r²SCAN gives CrBe<sub>12</sub> (space group #139) a net magnetic moment of 0.15 μB per atom. Measurements on CrBe12 (I4/mmm) find a saturation moment per atom of 0.023 μB (Mn12Th type).